Computed values

## SrCuMnSe3 in Cmcm
r2SCAN results
field gradient Vzz (Sr): 0.41 ×10²¹ V/m²
field gradient's asymmetry (Sr): 0.31
quadrupole coupling size (Sr): 3.00 MHz
highest NQR line (Sr): 0.496 MHz
field gradient Vzz (Cu): -0.71 ×10²¹ V/m²
field gradient's asymmetry (Cu): 0.15

## ordered V₂Ga₀.₅Al₀.₅N in #187
PBEsol results
remark: without LO-TO splitting
highest zone-center phonon frequency: 634 cm-1

## Na₂LuMoO₄(PO₄) in #73, electron self-trapping
r2SCAN results
trapping energy: 1.40 eV
level below conduction band: 3.01 eV
distortion energy: 1.61 eV
hopping barrier: 0.53 eV

## Pnma Nb2C(100) on Pm-3n Nb3Ge(100)
r²SCAN+rVV10 results
work of separation: 4.77 J/m²
shortest distance across: 2.19 Å
contact potential: -0.13 eV

## Ag₂Cr₂O₇ in #2, Pb_Ag (5-fold site), on 1 of 8 sublattice sites
PBEsol results
net spin moment of the cell: 1 μB
largest spin moment on one atom: 0.200 μB

## Ni₃FeTe₄ in #215
r2SCAN results
net magnetic moment: 0.00 μB/atom

## ordered MgSn₀.₅Si₀.₅P₂ in #82
r2SCAN results
formation energy: -0.47 eV/atom

## YPd₂In in #194
r2SCAN results
electrons per atom (filled shells, Y 4d): 1.9
band centre from the Fermi level (filled shells, Y 4d): -2.47 eV
electrons per atom (filled shells, Pd 4d): 9.3
band centre from the Fermi level (filled shells, Pd 4d): -3.19 eV
electrons per atom (filled shells, In 5s): 1.2
band centre from the Fermi level (filled shells, In 5s): -6.02 eV

## PrMo6S8 in R-3
r2SCAN results
unscreened plasma energy of free electrons: 1.41 eV
least unscreened plasma energy over polarisations: 1.02 eV
lowest plasmon: 20.08 eV
sunlight absorbed by an opaque piece: 61 %
daylight through a 10 nm film: 28 %
width of hyperbolic range: 0.00 eV

## Ba2AuP in R3m
r2SCAN results
volume: 36.9 Å³/atom

## Ruddlesden-Popper K₃Cu₂F₇
r²SCAN+U results
mean Bader charge (K): 0.89 e
mean Bader charge (Cu): 1.44 e
mean Bader charge (F): -0.80 e

## P63/mmc Mg(10-11) on I41/amd ScPO4(100)
r²SCAN+rVV10 results
shortest distance across: 1.98 Å
interface dipole: 0.127 eV

## CoGe in #194
r2SCAN results
width of hyperbolic range: 0.00 eV
mean interband ε2 from 800 to 2500 nm: 31

## (101̄1) Hf₂CN₄ surface in #164, film 5.7 angstroms in thickness
rMS-RPBEl results
calculated smallest direct gap: 3.147 eV

## ZnTe in F-43m, interstitial Te
r²SCAN+rVV10 with HSE06 band edges results
zero phonon line (electron capture at charge +1): 1.93 eV
relaxation energy (electron capture at charge +1): 0.15 eV
mean phonon energy (electron capture at charge +1): 20 meV
lower bound on the Huang Rhys factor (electron capture at charge +1): 7.4
classical barrier to nonradiative capture (electron capture at charge +1): 5.45 eV
emission peak if radiative (electron capture at charge +1): 1.79 eV

## NbO₂(100) deposited on hexagonal MoTe₂(0001)
r²SCAN+rVV10 with HSE06 band edges results
valence offset (film less substrate): -0.171 eV
conduction offset (film less substrate): 0.138 eV

## ScGa in Cmcm, (110) surface, ending in Sc over Ga
r2SCAN results
outer atoms move out from slab middle (Sc): -0.35 Å

## Ag4Zn7Ga in P-3m1
r2SCAN results
resistivity times mean free path along worst axis: 11.8 ×10⁻¹⁶ Ω m²

## α-Sr₂VO₄ in #139, Sb_V, on 1 of 5 sublattice sites
r²SCAN+rVV10 results
density of states within about 0.4 eV of the Fermi level: 0.151 states/eV per atom
spin polarisation near the Fermi level: 99.27 %
net spin moment of the cell: 5 μB
largest spin moment on one atom: 1.018 μB

## TaMo2W6 in Imm2
SevenNet-0 (machine-learned potential) results
formation energy: -0.10 eV/atom

## Be2GeSiN4 in I-4
r2SCAN results
elastic constant (C16): -1.4 GPa

## Fe3Ir5 in Cmmm
r2SCAN results
states at Fermi level with spin-orbit coupling: 0.83 per eV per atom
cohesive energy with spin-orbit coupling: 5.84 eV/atom

## Ta solute in Cu at 400 K
r2SCAN results
free energy of segregation to grain boundaries: -0.627 eV
segregation energy at the deepest site: -0.716 eV
volume added per dissolved atom: 7.86 Å³

## Rb₃PtH₅ in #127
r2SCAN results
bulk modulus: 17 GPa

## ordered Cd₀.₈Mg₀.₂S in #119
PBEsol results
volume: 24.3 Å³/atom

## Tl3AsSe3 in R3m
r²SCANh results
formation energy: -0.40 eV/atom

## S in #154
r2SCAN results
lowest optical phonon at the zone centre (negative if imaginary): 92.40 cm⁻¹

## CdP₂O₆ in #15
r2SCAN results
strongest infrared line: 1024 cm-1
strongest infrared line's intensity: 908 km/mol
total infrared intensity: 6288 km/mol
highest polar longitudinal frequency: 1360 cm-1

## (001) ZnIn₂SnP₄ surface in #121, a half layer of ZnSn termination above 2 P, from the bulk band edges
r2SCAN results
surface electron affinity: 4.02 eV

## ZrNiSn in #186
r2SCAN results
colour CIELAB (L*): 76
colour CIELAB (a*): 0.00
colour CIELAB (b*): 4
colour CIELAB (C*): 4

## Ba2InNbO6 in Fm-3m, O vacancy
the study of a defect in HSE06 (with r²SCAN's lattice and size correction) results
defect's donor level by HSE06, below the conduction-band bottom: 2.02 eV
defect's acceptor level by HSE06, above the valence-band top: 4.25 eV
distance of the anion vacancy's deepest level from a band edge, by HSE06: 2.02 eV

## PdPtSi₂ in #11
r2SCAN results
calculated band gap: 0.00 eV